HSE06 hybrid DFT gives TaMnIr2 [No. 119] (remark: not the ground state) a volume of 15.1 A^3/atom. r2SCAN meta-GGA gives KCe(CO3)(PO4) [P21] an average atomic basin volume of potassium from Bader analysis of 20.6 Å³, an average atomic basin volume of cerium from Bader analysis of 15.9 Å³, an average atomic basin volume of carbon from Bader analysis of 3.6 Å³, an average atomic basin volume of phosphorus from Bader analysis of 2.7 Å³ and an average atomic basin volume of oxygen from Bader analysis of 16.2 Å³.